DFT results

## NbAuBi (space group #139)
r²SCAN results
niobium 4d density of states at the Fermi energy per eV per niobium atom: 0.89
gold 5d density of states at the Fermi energy per eV per gold atom: 0.15
bismuth 6s density of states at the Fermi energy per eV per bismuth atom: 0.053
bismuth 6p density of states at the Fermi energy per eV per bismuth atom: 0.31

## ordered Zr₀.₅Ti₀.₅Ta (space group #216)
r²SCAN results
zirconium 4d density of states at the Fermi energy per eV per zirconium atom: 1.02
titanium 3d density of states at the Fermi energy per eV per titanium atom: 1.06
tantalum 5d density of states at the Fermi energy per eV per tantalum atom: 1.02

## Y₄ZrSb₅ (space group #139)
r²SCAN+rVV10 results
yttrium 4d density of states at the Fermi energy per eV per yttrium atom: 0.22
zirconium 4d density of states at the Fermi energy per eV per zirconium atom: 1.00
antimony 5s density of states at the Fermi energy per eV per antimony atom: 0.003
antimony 5p density of states at the Fermi energy per eV per antimony atom: 0.10

## La₂C₂O (space group #15)
r²SCAN results
lanthanum 5d density of states at the Fermi energy per eV per lanthanum atom: 0.37
lanthanum 4f density of states at the Fermi energy per eV per lanthanum atom: 0.079
carbon 2p density of states at the Fermi energy per eV per carbon atom: 0.26
oxygen 2p density of states at the Fermi energy per eV per oxygen atom: 0.041

## Zr₂TaFe (space group #99)
r²SCAN results
zirconium 4d density of states at the Fermi energy per eV per zirconium atom: 0.85
tantalum 5d density of states at the Fermi energy per eV per tantalum atom: 0.54
iron 3d density of states at the Fermi energy per eV per iron atom: 0.50

## Pd₄Cu₃Ga (space group #139)
r²SCAN results
palladium 4d density of states at the Fermi energy per eV per palladium atom: 0.16
copper 3d density of states at the Fermi energy per eV per copper atom: 0.13
gallium 4s density of states at the Fermi energy per eV per gallium atom: 0.043
gallium 4p density of states at the Fermi energy per eV per gallium atom: 0.37

## Hf₄RhPd₃ (space group #6)
r²SCAN results
hafnium 5d density of states at the Fermi energy per eV per hafnium atom: 0.94
rhodium 4d density of states at the Fermi energy per eV per rhodium atom: 0.19
palladium 4d density of states at the Fermi energy per eV per palladium atom: 0.13

## ZrFe₅Si₃ (space group #123)
r²SCAN results
zirconium 4d density of states at the Fermi energy per eV per zirconium atom: 0.64
iron 3d density of states at the Fermi energy per eV per iron atom: 0.46
silicon 3p density of states at the Fermi energy per eV per silicon atom: 0.15

## ScMgNi2 (space group P4/mmm)
r²SCAN results
scandium 3d density of states at the Fermi energy per eV per scandium atom: 0.48
nickel 3d density of states at the Fermi energy per eV per nickel atom: 0.51

## Sr₂Pt₂Bi (space group #15)
r²SCAN+rVV10 results
strontium 4d density of states at the Fermi energy per eV per strontium atom: 0.30
platinum 5d density of states at the Fermi energy per eV per platinum atom: 0.41
bismuth 6s density of states at the Fermi energy per eV per bismuth atom: 0.019
bismuth 6p density of states at the Fermi energy per eV per bismuth atom: 0.67

## La₂CoZnC (space group #123)
r²SCAN results
lanthanum 5d density of states at the Fermi energy per eV per lanthanum atom: 0.79
lanthanum 4f density of states at the Fermi energy per eV per lanthanum atom: 0.099
cobalt 3d density of states at the Fermi energy per eV per cobalt atom: 0.55
zinc 3d density of states at the Fermi energy per eV per zinc atom: 0.012
carbon 2p density of states at the Fermi energy per eV per carbon atom: 0.14

## Li₅Au₆Sn (space group #71)
r²SCAN results
gold 5d density of states at the Fermi energy per eV per gold atom: 0.049
tin 5s density of states at the Fermi energy per eV per tin atom: 0.074
tin 5p density of states at the Fermi energy per eV per tin atom: 0.49

## Hf₅Mn₄Ir (space group #123)
r²SCAN results
hafnium 5d density of states at the Fermi energy per eV per hafnium atom: 0.51
manganese 3d density of states at the Fermi energy per eV per manganese atom: 0.79
iridium 5d density of states at the Fermi energy per eV per iridium atom: 0.29

## Yb₃CoSn₆ (space group #63)
r²SCAN results
ytterbium 5d density of states at the Fermi energy per eV per ytterbium atom: 0.33
ytterbium 4f density of states at the Fermi energy per eV per ytterbium atom: 0.75
cobalt 3d density of states at the Fermi energy per eV per cobalt atom: 0.65
tin 5s density of states at the Fermi energy per eV per tin atom: 0.029
tin 5p density of states at the Fermi energy per eV per tin atom: 0.22

## Ti₅Au₂Al (space group #139)
r²SCAN results
titanium 3d density of states at the Fermi energy per eV per titanium atom: 0.63
gold 5d density of states at the Fermi energy per eV per gold atom: 0.081
aluminum 3p density of states at the Fermi energy per eV per aluminum atom: 0.092

## La₄SiTe₃ (space group #13)
r²SCAN+rVV10 results
lanthanum 5d density of states at the Fermi energy per eV per lanthanum atom: 0.66
lanthanum 4f density of states at the Fermi energy per eV per lanthanum atom: 0.097
silicon 3p density of states at the Fermi energy per eV per silicon atom: 0.10
tellurium 5s density of states at the Fermi energy per eV per tellurium atom: 0.002
tellurium 5p density of states at the Fermi energy per eV per tellurium atom: 0.056

## Zr3Rh4Si4 (space group Immm)
r²SCAN results
zirconium 4d density of states at the Fermi energy per eV per zirconium atom: 0.68
rhodium 4d density of states at the Fermi energy per eV per rhodium atom: 0.50
silicon 3p density of states at the Fermi energy per eV per silicon atom: 0.29

## Sr₂Cu₄ZnSi₃ (space group #115)
r²SCAN results
strontium 4d density of states at the Fermi energy per eV per strontium atom: 0.62
copper 3d density of states at the Fermi energy per eV per copper atom: 0.12
zinc 3d density of states at the Fermi energy per eV per zinc atom: 0.008
silicon 3p density of states at the Fermi energy per eV per silicon atom: 0.50

## MnAg₃Au₆ (space group #2)
r²SCAN results
manganese 3d density of states at the Fermi energy per eV per manganese atom: 0.33
silver 4d density of states at the Fermi energy per eV per silver atom: 0.046
gold 5d density of states at the Fermi energy per eV per gold atom: 0.069

## Sr₂Au₃In₂ (space group #63)
r²SCAN results
strontium 4d density of states at the Fermi energy per eV per strontium atom: 0.43
gold 5d density of states at the Fermi energy per eV per gold atom: 0.061
indium 5s density of states at the Fermi energy per eV per indium atom: 0.066
indium 5p density of states at the Fermi energy per eV per indium atom: 0.50

## LaCoAl (space group #57)
r²SCAN results
lanthanum 5d density of states at the Fermi energy per eV per lanthanum atom: 0.53
lanthanum 4f density of states at the Fermi energy per eV per lanthanum atom: 0.064
cobalt 3d density of states at the Fermi energy per eV per cobalt atom: 0.68
aluminum 3p density of states at the Fermi energy per eV per aluminum atom: 0.30

## Cu₂IrO₆ (space group #58)
r²SCAN results
copper 3d density of states at the Fermi energy per eV per copper atom: 0.64
iridium 5d density of states at the Fermi energy per eV per iridium atom: 0.77
oxygen 2p density of states at the Fermi energy per eV per oxygen atom: 0.40

## Y₃Ni₂Cu₄ (space group #12)
r²SCAN results
yttrium 4d density of states at the Fermi energy per eV per yttrium atom: 0.97
nickel 3d density of states at the Fermi energy per eV per nickel atom: 0.47
copper 3d density of states at the Fermi energy per eV per copper atom: 0.096

## La₂Ni₂Ge (space group #15)
r²SCAN results
lanthanum 5d density of states at the Fermi energy per eV per lanthanum atom: 0.42
lanthanum 4f density of states at the Fermi energy per eV per lanthanum atom: 0.053
nickel 3d density of states at the Fermi energy per eV per nickel atom: 0.30
germanium 4s density of states at the Fermi energy per eV per germanium atom: 0.027
germanium 4p density of states at the Fermi energy per eV per germanium atom: 0.22